Crystal, Space group, Theory, Unit-cell volume [Å³], Number of formula units Z, Volume per atom [Å³]
hexagonal Y₂HfTiZn₁₂, "P-6m2, hexagonal", MACE-MPA-0 (machine-learned potential), 272.5, 1, 17.03